Compound & Symmetry & Case & Method & Remark & Surface energy [J/m²] \\
\hline
NaY7Ag2Si6As4 & Cm & (31-1) surface & r2SCAN & - & 1.00 \\
ordered Sc$_{2}$Te$_{0.5}$Se$_{0.5}$(001) surface & P2$_{1}$/m, #11 & outermost layer Te, subsurface Sc & r2SCAN & - & 0.87 \\
Ag$_{2}$SbS$_{3}$(100) surface & Imm2, #44 & 9.2 Å thick layer & r2SCAN+SOC & doubtful: the cells may differ in a second way, such as a distortion that only some of them made, so their differences needn't come from the stated change & 0.18 \\
SnSe$_{2}$ (stannic selenide) & I$\bar{4}$2d, #122 & (100)-oriented surface & r2SCAN+rVV10 & - & 0.53 \\